Computed values

Fe2Ge (space group P-3m1)
functional: DFT (r2SCAN)
hyperbolic spectral bandwidth Δ(ħω): 0.00 eV
average interband contribution to Im(ε) in the 800–2500 nm range: 31

monoclinic HfZr (space group C2/m, no. 12)
functional: DFT (r2SCAN)
hyperbolic spectral bandwidth Δ(ħω): 0.00 eV
average interband contribution to Im(ε) in the 800–2500 nm range: 37

tetragonal NiGe₄ (space group I4/mmm, no. 139)
functional: DFT (r2SCAN)
hyperbolic spectral bandwidth Δ(ħω): 0.00 eV
average interband contribution to Im(ε) in the 800–2500 nm range: 50

CaMg4Ga (space group Pmma)
functional: DFT (r2SCAN)
hyperbolic spectral bandwidth Δ(ħω): 0.00 eV
average interband contribution to Im(ε) in the 800–2500 nm range: 43